DFT results

| compound | symmetry | system | theory | remark | formation energy [eV] |
|---|---|---|---|---|---|
| Sb2S2Se | C2/m | neutral vacancy on the S sublattice (2-fold site), vs. pure elements, 30 atoms/cell | LDA | doubtful: it includes the strain energy of another functional's geometry | 1.83 |